Computed values

Q: What does HSE06 give for S migration by the interstitial mechanism in ZrO2 (monoclinic, charge +2) (remark: In earlier runs, with structures that HSE06 relaxed itself, its barrier was 2.32 eV, so r2SCAN's may not suit this or the later methods; this method missed its lab check)?
A: The (1 0 0) in-plane migration barrier is 2.17 eV.